DyCu2Ga2 (P4/nmm) by r2SCAN => unit cell volume 166.8 Å³, number of atoms in the cell 10, volume per atom 16.68 Å³
La₂PdTe (R3̄m, No. 166) by r2SCAN => unit cell volume (hexagonal axes, Z = 3) 377.9 Å³